DFT results

formula & space group & method & molar heat capacity at constant volume at 50 K [J/(mol K)] & molar heat capacity at constant volume at 100 K [J/(mol K)] & molar heat capacity at constant volume at 200 K [J/(mol K)] & molar heat capacity at constant volume at 298 K [J/(mol K)] & molar heat capacity at constant volume at 600 K [J/(mol K)] & molar heat capacity at constant volume at 1000 K [J/(mol K)] & observed \\
\hline
discandium trisulfide (Sc2S3) & P-3m1, no. 164 & r2SCAN+rVV10 & 19.5 & 57.5 & 98.0 & 111.0 & 121.0 & 123.5 & - \\
NbAu2 & P6/mmm & r2SCAN & 30.0 & 56.1 & 69.3 & 72.3 & 74.1 & 74.7 & - \\
TaTe4 & P4/ncc & r2SCAN+rVV10 & 57.0 & 98.0 & 117.0 & 121.0 & 124.0 & 124.5 & - \\
SiAsS & P-1, no. 2 & r2SCAN+rVV10 & 16.8 & 34.5 & 54.9 & 63.9 & 71.7 & 73.8 & - \\
calcium magnesium bismuth arsenide CaMg2BiAs & P3m1, no. 156 & r2SCAN+rVV10 & 39.0 & 80.0 & 109.5 & 117.5 & 123.0 & 124.0 & - \\
zirconium gallium carbide Zr4GaC2 & Cmcm, no. 63 & r2SCAN & 25.9 & 76.3 & 126.7 & 148.4 & 167.3 & 171.5 & - \\
Sr3Fe2O5Cl2 & I4/mmm, no. 139 & r2SCAN+U & 58 & 139 & 222 & 257 & 287 & 294 & - \\
calcium gallium nitride Ca5Ga2N4 & Cmce, no. 64 & r2SCAN & 40 & 112 & 199 & 233 & 263 & 271 & - \\
YAsS & Pnma, no. 62 & r2SCAN & 17.1 & 44.1 & 64.2 & 69.9 & 73.5 & 74.4 & - \\
Y2CrSbO7 & Imma, no. 74 & r2SCAN+U & 24 & 77 & 162 & 207 & 253 & 266 & - \\
La2(C3H2O6)3·6H2O & R32, no. 155 & r2SCAN+rVV10 & 132 & 281 & 488 & 647 & 922 & 1086 & - \\
dipotassium tetrachloroplatinate (K2PtCl4) & P4/mmm, no. 123 & r2SCAN+rVV10 & 65.8 & 117.6 & 154.0 & 164.5 & 172.2 & 173.6 & heat capacity 180.3 J/(mol K) (298 K) \\